First-principles data

Formula; Symmetry; System; Method; Result
BaAg₂O₂; I4₁/amd; N substituting for O; r2SCAN with HSE06 band edges; "zero-phonon energy for hole capture at a centre of charge -1 1.54 eV; Franck-Condon shift d_FC for capture of a hole by a center of charge -1 0.45 eV; mean phonon energy of the q → q + 1 hole-capture transition with q = -1 36 meV; lower bound on the electron–phonon coupling strength (Huang–Rhys S) for hole capture at defect charge -1 12.5; classical nonradiative hole-trapping barrier (defect charge -1 before capture) 0.65 eV; peak emission energy E_em for hole capture at charge -1 (if radiative) 1.09 eV"
WPd6Ag; P4/mmm; -; r²SCAN; "interband imaginary permittivity ε″ at 0.5 eV 35; interband imaginary permittivity ε″ at 0.75 eV 47; interband imaginary permittivity ε″ at 1 eV 48; interband imaginary permittivity ε″ at 1.25 eV 52; interband imaginary permittivity ε″ at 1.5 eV 48; interband imaginary permittivity ε″ at 2 eV 41"